Calculated properties

Rb2BaCdF6 [P21/c]
functional: r²SCAN
calculated least direct gap: 5.86 eV

LiInGa2F8 [P-3]
functional: r2SCAN shifted to the HSE06 gap
refractive index at 589 nm (across c): 1.59
refractive index at 589 nm (along c): 1.58

SrCaZr2O6 [Cmmm], hole transport
functional: HSE06 with spin–orbit coupling
highest power factor over relaxation time (300 K): 17 ×10¹⁰ W/(m K² s)
highest power factor over relaxation time (600 K): 52 ×10¹⁰ W/(m K² s)
highest power factor over relaxation time (900 K): 74 ×10¹⁰ W/(m K² s)

alpha-tin
functional: r²SCAN
mean Bader charge (Sn): 0.00 e

Al2TeS5 [P1]
functional: r2SCAN+rVV10
calculated band gap: 0.61 eV

α-LiUO2(AsO4) [P-1]
functional: HSE06
calculated band gap: 4.55 eV

LaNd3Ag4Cl16 [P-4]
functional: r2SCAN+rVV10
volume: 25.6 Å³/atom

RuBrF3 [Cmmm]
functional: r2SCAN+rVV10
electron mass (along a): 7.2 m_e
electron mass (along b): 8.1 m_e
electron mass (along c): 45 m_e

CaCuScSe3 [P21/m], hole transport
functional: r2SCAN with spin–orbit coupling
remark: The undoped crystal's own electrons and holes change the coefficient by 10 μV/K or more up to 10¹⁸ per cm³ at 600 K and up to 10¹⁹ at 900 K, and the second set's often at heavier doping and lower temperature too. Those values, of which some even have their sign reversed, hang on the gap, and on giving electrons and holes the same relaxation time. r2SCAN usually makes a gap too narrow. HSE06 gives these bands a gap of 1.21 eV
Seebeck coefficient at 300 K (doping 1e+18 per cm³): 571 μV/K
Seebeck coefficient at 300 K (doping 1e+19 per cm³): 374 μV/K
Seebeck coefficient at 300 K (doping 1e+20 per cm³): 188 μV/K
Seebeck coefficient at 300 K (doping 1e+21 per cm³): 24 μV/K

Sc2ZrNi3Al3 [Amm2]
functional: r²SCAN
interband ε2 (3 eV): 14
interband ε2 (5 eV): 7.6

KTiAs [P4/nmm]
functional: r²SCAN
magnetisation: 0.00 T
size of the spin polarisation at Fermi level: 0.00 %

Y3Mg2Au3Cd [Amm2]
functional: r²SCAN
unscreened plasma energy of free electrons: 3.91 eV
least unscreened plasma energy over polarisations: 3.22 eV
lowest plasmon: 11.71 eV
plasmonic quality −ε1/ε2 at 633 nm: 0.27
sunlight absorbed by an opaque piece: 37 %
daylight through a 10 nm film: 25 %